At the DFT (PBEsol) level, CaTiSiO5 (space group C2/c) shows a conventional cell volume (32 atoms) of 366.4 Å³ and a volume per atom of 11.45 Å³. According to r2SCAN+rVV10, SnAs2Te4 (space group R3m, #160) has a conventional cell volume (hexagonal axes, 21 atoms) of 615.3 Å³. At the mBEEF level, Zn2GeSiAs4 (space group I-4) shows a conventional cell volume (16 atoms) of 353.7 Å³. According to DFT (PBEsol), AlCa2LiSi2 (space group Ibam, #72) has a conventional cell volume of 496.8 Å³, a number of atoms in the cell of 24 and a volume per atom of 20.70 Å³. According to r2SCAN meta-GGA, La2Cu8AlIn (space group Immm) has a conventional cell volume of 403.9 Å³ and a number of formula units Z of 2. At the r2SCAN meta-GGA level, GaSi5 (space group P-3m1, #164) shows a conventional cell volume (Z = 12) of 1446 Å³. At the r2SCAN meta-GGA level, C49-titanium disilicide shows a conventional cell volume (Z = 4) of 169.9 Å³. According to r2SCAN meta-GGA, ZnIr2Ba (space group R-3m, #166) has a conventional cell volume (hexagonal axes, Z = 9) of 693.4 Å³.